First-principles data

* Al₉Co₂Fe₈Si [P4/m], double counting: fixed, bands: pbesol, kelvin: 600: PBEsol+DMFT at 600 K with a fixed double counting relative DMFT spectral weight of the magnetic ions at the poorer gap edge (taken as 0 for no gap or a gap set by a wide band) 0.00 %